Computed values

We ran r2SCAN+rVV10 on orthorhombic LaLuO3(100) on cubic ZrOS(110) and found that its work per unit area to separate the interface into two free surfaces is 1.98 J/m2, its shortest distance across the interface is 2.01 angstrom and its interface dipole potential is -1.51 eV.
We ran r2SCAN+rVV10 on cubic GaAs(100) on tetragonal Ba2OTe(001) and found that its work per unit area to separate the interface into two free surfaces is 0.51 J/m2, its shortest distance across the interface is 2.68 angstrom and its interface dipole potential is 1.30 eV.
When cubic HoTl(111) on cubic Ge(111) is calculated with r2SCAN+rVV10 (remark: this method failed a lab check: work of separation), the work per unit area to separate the interface into two free surfaces is 2.05 J/m2.
We ran r2SCAN+rVV10 on cubic CaO(100) on monoclinic Zn3Mo2O9(101) and found that its work per unit area to separate the interface into two free surfaces is 0.852 J/m2, its shortest distance across the interface is 1.94 angstrom and its interface dipole potential is -1.71 eV.